Within r2SCAN, GdCo2B2 in I4/mmm is found to have a bulk modulus K of 152 GPa.
Within r2SCAN, H-LaBO₃ is found to have a static εr of 14.0. Experimentally, LaBO3 (Pnma) has a static permittivity of 11.8 (ceramic, at about 15 GHz, sintered at 1300 C).
Within r2SCAN+rVV10, La₂Ge₂Se in No. 166 is found to have a heat of formation of -1.40 eV per atom.
ordered ZnS₀.₅Te₀.₅ in No. 160 (uniaxially strained by -0.5% along [0001]) was studied in PET-MAD-S 1.6 (machine-learned potential), where its mean atomic volume equals 23.9 A^3/atom.
Within r2SCAN, averaged at 300 K, NaPbAs in No. 186 is found to have an average hole effective mass of 0.44 mₑ.
Within r2SCAN+D3(BJ), an ultrathin sheet of 3R-WS₂ in No. 160 (1 monolayer) (remark: doubtful) is found to have a harmonic mean of the directional hole effective masses of 0.395 mₑ.
Within PET-OMAD-S+D3(BJ) (machine-learned potential), an ultrathin sheet of ordered AlSe₀.₅S₀.₅ in No. 186 (3-layer-thick film) is found to have a cleavage energy Ecl of 0.44 J m⁻².
Within r2SCAN, Sc₂TcAg₂ in No. 123 is found to have a heat of formation of -0.20 eV per atom.